Simulation summary

With r2SCAN+rVV10, we obtain for Sr2GaO3Br (space group P4/nmm) a volume of 16.5 Å³/atom.
With HSE06 hybrid DFT, we obtain for the silver tantalum oxide Ag3TaO4 (space group C2/c) a calculated direct gap Eg^dir of 2.88 eV and a calculated band gap including spin-orbit coupling of 2.69 eV.
With HSE06 hybrid DFT, we obtain for a random solid solution of Cu2Cd0.083Zn0.917GeSe4 (space group I-42m) a calculated band gap including spin-orbit coupling of 0.76 eV and a calculated bandgap bowing coefficient b of -0.02 eV.
Calculations on WP4O12 (space group C2/c) with r2SCAN+U yield a conduction-band effective mass at 7° from the c axis of 47 m0.
Calculations on HfNb3Cr8 intermetallic (space group P3m1) with r2SCAN meta-GGA yield a Bader volume averaged over Hf sites of 13.5 Å3, a Bader volume averaged over Nb sites of 15.2 Å3 and a Bader volume averaged over Cr sites of 13.7 Å3.
Calculations on the strontium copper oxide Sr2Cu3O5 (space group Cmmm) (temperature: 600 K) with r2SCAN meta-GGA yield a median heat-carrier speed in the most thermally conductive direction of 2.6 km/s and a median τph (heat carriers, highest-κ direction) of 2.0 ps.
With r2SCAN meta-GGA, we obtain for Hf4Ga3 intermetallic (space group P6/mmm) a N(EF) including spin-orbit coupling of 0.28 per eV per atom.
With r2SCAN meta-GGA, we obtain for LaY2Pd intermetallic (space group Pnma) an occupation n_4d per Pd atom of 9.2 and a centre of gravity of the occupied Pd 4d states with respect to the Fermi energy of -3.69 eV.
Calculations on NiPS3 (space group R-3) with r2SCAN+rVV10 yield a nickel phonon band centre of 156 cm-1, a phosphorus phonon band centre of 413 cm-1 and a sulfur phonon band centre of 261 cm-1.
Calculations on Fr3GeS3 (space group C2/m) with r2SCAN+rVV10 yield an electron effective mass of 0.66 m0.
With r2SCAN+rVV10, we obtain for Bi(N3)3 (space group P-1) a G-modulus of 15 GPa and an E-modulus of 37 GPa.
With vdW-DF-cx, we obtain for the (101) surface of Ti2WSi2 (space group P4/mbm) (10.6 Å film) (remark: doubtful: it includes the strain energy of another functional's geometry) a γ_surf of 2.92 J m⁻².